Calculated properties

| crystal | space group | system | functional | remark | result |
|---|---|---|---|---|---|
| triclinic CuNi3O6 | P-1, no. 2 | double counting: following, bands: pbesol, kelvin: 600 | PBEsol+DMFT at 600 K | - | share of the density of states projected onto magnetic ions at the poorer gap edge in dynamical mean-field theory (0 if there is no gap or a wide band sets it) 0.00 % |
| hexagonal Y6CoBi2 | P-62m, no. 189 | - | r2SCAN with spin–orbit coupling | - | orbital magnetic moment of cobalt with spins along c 0.074 μB; orbital magnetic moment of bismuth with spins along c 0.002 μB; Co orbital moment for magnetization along the a axis 0.061 μB; Bi orbital moment for magnetization along the a axis 0.002 μB |
| orthorhombic RbMnZrF7 | Cmcm, no. 63 | - | HSE06 | - | optical permittivity ε_opt 2.20; refractive index n 1.48; linear birefringence 0.011; below-bandgap Fresnel reflectance 0.038; α_el 10.4 Å³ per formula unit |
| Cu2Al2TeS3 | C2 | interstitial Zn | r2SCAN, against HSE06's band edges | - | donor transition level below the conduction band minimum 1.30 eV |
| Pt2CdZn | P4/mmm | - | r2SCAN with spin–orbit coupling | The undoped crystal's own electrons and holes change the coefficient by 10 μV/K or more up to 10²¹ per cm³ at 300 K, up to 10²¹ at 600 K and up to 10²¹ at 900 K, and the second set's often at heavier doping and lower temperature too. Those values hang on the overlap, and on giving electrons and holes the same relaxation time | S_a (undoped, 300 K) 2 μV/K; S_a (undoped, 600 K) 3 μV/K; S_a (undoped, 900 K) 4 μV/K; undoped c-axis Seebeck coefficient at 300 K -2 μV/K; undoped c-axis Seebeck coefficient at 600 K -4 μV/K; undoped c-axis Seebeck coefficient at 900 K -6 μV/K |
| Ba2OsBiO6 | R-3 | at 3 GPa | PBEsol | not the ground state | average volume per atom 14.8 A^3/atom |
| monoclinic La4BiAsSe2 | P2/m, no. 10 | - | r2SCAN+rVV10 | - | compression modulus 68 GPa |
| monoclinic Ba2HOI | C2/m, no. 12 | - | r2SCAN+rVV10 | - | electron DOS mass m_de 1.5 m0; effective density of states at the conduction band edge at 300 K 4.6e+19 per cm³; energy of the next conduction band above the lowest one 0.65 eV; m_h* 3.0 m0; valence-band density-of-states effective mass 5.5 m0; valence-band effective DOS at 300 K 3.2e+20 per cm³ |
| CaMo6S8 | R-3 | - | r2SCAN | - | interband contribution to ε_2 at 3 eV 12; interband contribution to ε_2 at 5 eV 11 |
| Ba2AgSbO6 | I4/m | - | r2SCAN with spin–orbit coupling | The undoped crystal's own electrons and holes change the coefficient by 10 μV/K or more up to 10¹⁸ per cm³ at 600 K and up to 10²⁰ at 900 K, and the second set's often at heavier doping and lower temperature too. Those values, of which some even have their sign reversed, hang on the gap, and on giving electrons and holes the same relaxation time. r2SCAN usually makes a gap too narrow. HSE06 gives these bands a gap of 1.86 eV | intrinsic conductivity normalised by the relaxation time τ at 600 K 0.0024 ×10¹⁸ per Ω m s; intrinsic conductivity normalised by the relaxation time τ at 900 K 0.086 ×10¹⁸ per Ω m s |
| monoclinic Sm2(CN2)3 | C2/m, no. 12 | - | r2SCAN | - | 46 component of the elastic stiffness tensor in Voigt notation -0.1 GPa |
| Y2MgSe4 | Fd-3m | interstitial H, in the growth that favours it most | r2SCAN+rVV10 with HSE06 band edges | - | charge-state +1 formation energy (E_F at the VB maximum) 0.39 eV; charge-state -1 formation energy (E_F at the VB maximum) 3.17 eV |